First-principles data

Formula & Space group & Case & Theory & Remark & Result & observed \\
\hline
Mg$_{6}$Rh$_{5}$Zn & Immm & - & r²SCAN & - & elastic constant (C11) 206 GPa; elastic constant (C12) 91.2 GPa; elastic constant (C13) 54.5 GPa; elastic constant (C22) 151 GPa; elastic constant (C23) 96.9 GPa; elastic constant (C33) 202 GPa & - \\
RbCaGaTe3 & Cmcm & - & r2SCAN+rVV10 & - & quadrupole coupling size (Ca) 1.22 MHz; highest NQR line (Ca) 0.258 MHz; field gradient Vzz (Ga) -6.94 ×10²¹ V/m²; field gradient's asymmetry (Ga) 0.53; quadrupole coupling size (Ga) 28.7 MHz; highest NQR line (Ga) 15.0 MHz & - \\
La$_{3}$Ni$_{2}$O$_{6}$ & I4/mmm & - & PBEsol+DMFT & - & largest lasting moment of a d shell in the paramagnet 1.353 μB; largest instantaneous moment of a d shell 1.591 μB & - \\
AcGaZrO$_{5}$ & C2/c & - & HSE06 & - & calculated least direct gap 5.68 eV; calculated band gap with spin-orbit coupling 5.56 eV; calculated least direct gap with spin-orbit coupling 5.56 eV & - \\
Ba3Cu2O4F2 & I4/mmm & - & r²SCAN & - & energy above hull 24 meV/atom; cohesive energy 4.93 eV/atom; density 6.19 g/cm³ & - \\
Sm$_{5}$Ga$_{3}$ & P4/ncc & - & r²SCAN & - & plasma frequency 1.58 eV; rms Fermi velocity 1.93 ×10⁵ m/s; resistivity times mean free path 40.9 ×10⁻¹⁶ Ω m²; lowest plasma frequency 1.54 eV; highest plasma frequency 1.60 eV; resistivity times mean free path along best axis 38.3 ×10⁻¹⁶ Ω m² & - \\
SrSnSO$_{6}$ & P312 & - & HSE06 & - & lowest optical phonon at the zone centre (negative if imaginary) 130.1 cm⁻¹ & - \\
Sc$_{4}$Ni$_{3}$Au & R$\bar{3}$m & - & r²SCAN & - & mean Bader basin volume (Sc) 10.9 Å³; mean Bader basin volume (Ni) 20.7 Å³; mean Bader basin volume (Au) 27.3 Å³ & - \\
LiLa$_{2}$CuO$_{2}$S$_{2}$ & P$\bar{4}$m2 & -1.6% biaxial strain in the (100) plane & r²SCAN & - & calculated band gap 2.36 eV & - \\
BaCoO$_{3}$ & Cmcm & - & HSE06 & - & calculated band gap 2.40 eV & - \\
Sc$_{4}$Zr$_{3}$O$_{12}$ & P1 & - & r²SCAN & signs depend on the cell's orientation & second-harmonic coefficient (d22) -0.44 pm/V; second-harmonic coefficient (d23) 0.37 pm/V; second-harmonic coefficient (d11) -0.27 pm/V; second-harmonic coefficient (d16) 0.09 pm/V; second-harmonic coefficient (d31) 0.09 pm/V; second-harmonic coefficient (d13) -0.06 pm/V & - \\
CsMgH$_{3}$ & R$\bar{3}$m & Ba$_\text{Cs}$ center, site 6c at 0 0 0.21, in equilibrium with the phases into which the crystal would decompose & r2SCAN with HSE06 band edges & further charges may be stable & formation energy with Fermi level at valence band top (charge +1) -2.25 eV; formation energy with Fermi level at valence band top (charge -1) 5.99 eV & - \\
α-Bi$_{2}$O$_{2}$(SeO$_{3}$) & - & - & r2SCAN+rVV10 & - & depth of the self-trapped electron's level 2.59 eV; electron self-trapping energy 0.44 eV; self-trapping energy of an electron on a metal or metalloid 0.00 eV & - \\
CrH$_{2}$ (110) surface & I4/mmm & outermost layer Cr, subsurface 2 H & r²SCAN & - & work function 4.44 eV & - \\
Ba$_{2}$NiSbN & P4/mmm & - & r2SCAN+rVV10 & - & volume 25.6 Å³/atom & - \\
BaIn2Ga2 & I4/mmm & - & HSE06 & - & formation energy -0.46 eV/atom & - \\
GdCuOTe & P4/nmm & - & r²SCAN & - & Neel temperature 2.8 K; mean field temperature 12 K; Curie Weiss temperature -26 K; magnon bandwidth 0.87 meV; fastest magnon speed 0.21 km/s & - \\
YLaCu & Cmcm & - & r²SCAN & - & formation energy -0.06 eV/atom & - \\
ZrPdAg & I4mm & - & r²SCAN & - & formation energy -0.48 eV/atom & - \\
CaCu8P4 & I4/m & - & r²SCAN & - & plasma frequency 3.45 eV; rms Fermi velocity 4.77 ×10⁵ m/s; resistivity times mean free path 20.4 ×10⁻¹⁶ Ω m²; lowest plasma frequency 2.73 eV; highest plasma frequency 4.57 eV; resistivity times mean free path along best axis 12.2 ×10⁻¹⁶ Ω m² & - \\
InGaP$_{2}$ & P3m1 & 3 + 3 superlattice & B3LYP & - & calculated band gap 1.73 eV & InGaP2 (phase not stated): band gap 1.83 eV (p-type layer in tandem cell) \\
NiRu3As4 & Pm & - & r²SCAN & - & resistivity times mean free path along worst axis 48.6 ×10⁻¹⁶ Ω m² & - \\
C$_{22}$H$_{30}$N$_{4}$O$_{2}$ & P$\bar{1}$ & - & r2SCAN+rVV10 & - & volume 8.2 Å³/atom & - \\
KErS$_{2}$ (0001) (R$\bar{3}$m) on Mg$_{2}$Sn (111) (Fm$\bar{3}$m) & - & - & r2SCAN+rVV10 & - & work of separation 0.495 J/m²; shortest distance across 2.43 Å; interface dipole -2.38 eV & - \\